Computed values

| Crystal | Symmetry | System | Functional | Result |
|---|---|---|---|---|
| Ta₂N₃ | C2/m | - | r²SCAN | density 11.18 g/cm^3; cohesive energy Ec 7.19 eV/atom; DOS(EF) 0.243 per eV per atom |
| ZrSiC₂ | R3m | uniaxial strain ∥ [0001]: +1.5% | HSE06@PBE | theoretical minimum direct band gap 1.740 eV |
| Fe₂PaP₂ | I4/mmm | - | r²SCAN | G-modulus 138 GPa; E-modulus 341 GPa |
| hexagonal TaB₂ | - | - | PBE | D(E) averaged from about 0.2 eV below to about 0.2 eV above EF 0.355 states/eV per atom; average electron speed at the Fermi level 8.450 10⁵ m/s |